First-principles data

Q: What does DFT (r2SCAN) give for NiPd2Cu in I4/mmm?
A: The unit cell volume is 104.8 Å³ and the number of formula units Z is 2.

Task: estimate the DFT (r2SCAN) result for TiTa44B90 in C2/m.
Answer: unit cell volume (270 atoms) 2457 Å³

Q: What does DFT (r2SCAN) give for Rb2GaAlSn4 in C2?
A: The unit cell volume is 490.7 Å³ and the number of atoms in the cell is 16.

Task: estimate the r²SCAN+rVV10 result for Ba2IrVS6 in P-3m1.
Answer: unit cell volume (Z = 1) 220.3 Å³ and volume per atom 22.03 Å³

Q: What does SevenNet-0 (machine-learned potential) give for In3PSb2 in I4/mmm?
A: The unit cell volume (Z = 2) is 320.3 Å³ and the volume per atom is 26.69 Å³.

Q: What does MACE-MPA-0 (machine-learned potential) give for anatase TiO2 in I41/amd?
A: The unit cell volume (Z = 4) is 141.7 Å³.

Q: What does MACE-MPA-0 (machine-learned potential) give for BaCaH4Ge2O8 in I-4?
A: The unit cell volume is 382.7 Å³ and the number of atoms in the cell is 32.

Q: What does EAM (force field) give for PdAu in C2/m?
A: The unit cell volume (Z = 4) is 126.7 Å³.

Task: estimate the DFT (PBEsol) result for Ba2Sr2Ca4Si3Ge in I4mm.
Answer: unit cell volume 754.3 Å³ and number of atoms in the cell 24

Q: What does DFT (r2SCAN) give for CaMg6In2 in P4/mmm?
A: The unit cell volume (Z = 1) is 224.4 Å³.

Q: What does DFT (r2SCAN) give for HfZr3O8 in Cmmm?
A: The unit cell volume is 261.8 Å³, the number of formula units Z is 2 and the volume per atom is 10.91 Å³.

Q: What does PBE+U give for Mn2Al4O9 in Pbam?
A: The unit cell volume (30 atoms) is 366.9 Å³ and the volume per atom is 12.23 Å³.

Q: What does hybrid DFT (HSE06) give for Cs2NaCoC6N6 in Fm-3m?
A: The unit cell volume is 1316 Å³, the number of atoms in the cell is 64 and the volume per atom is 20.56 Å³.

Q: What does MACE-MPA-0 (machine-learned potential) give for AgPdCuSn in I-4m2?
A: The unit cell volume is 132.8 Å³ and the number of formula units Z is 2.

Task: estimate the DFT (r2SCAN) result for FePtCu in P21/m.
Answer: unit cell volume (Z = 2) 79.08 Å³

Task: estimate the DFT (PBEsol) result for Pd4GeSi3 in Pm.
Answer: unit cell volume 118.9 Å³, number of formula units Z 1 and volume per atom 14.86 Å³